Calculated properties

Q: What does r2SCAN, an upper bound give for orthorhombic Ra2Nb2O7 (Cmc2_1)?
A: The depth of the polar well is 13.5 meV per atom and the barrier to reversing the polarisation is 13.5 meV per atom.

Task: estimate the LDA result for CdTe (P63/mmc) (remark: doubtful: it includes the strain energy of another functional's geometry).
Answer: energy relative to the wurtzite structure 132.6 meV/atom